Calculated properties

## V-Rh-Cu compound VRh2Cu in Pmmn, no. 59
DFT-r2SCAN results
cell volume: 103.4 Å³
number of atoms in the cell: 8
volume per atom: 12.93 Å³

## titanium silicide Ti2Si in P63/mmc, no. 194
DFT-r2SCAN results
cell volume (6 atoms): 89.76 Å³

## Mg5ZnO6 in P-6m2
optB88-vdW results
cell volume: 139.3 Å³
number of formula units Z: 1

## GaBN2 in P-4m2, no. 115
DFT-r2SCAN results
cell volume (Z = 1): 33.57 Å³

## monoclinic TaBiBa2O6
DFT-PBEsol results
cell volume (Z = 2): 313.4 Å³

## Hf2SiO6 in I41/a, no. 88
DFT-r2SCAN results
cell volume (72 atoms): 739.4 Å³

## YAgSn in P-6m2
DFT-PBEsol results
cell volume (6 atoms): 137.4 Å³

## yttrium hafnium boride YHfB4 in P6/mmm, no. 191
r²SCAN+rVV10 results
cell volume: 65.16 Å³
number of formula units Z: 1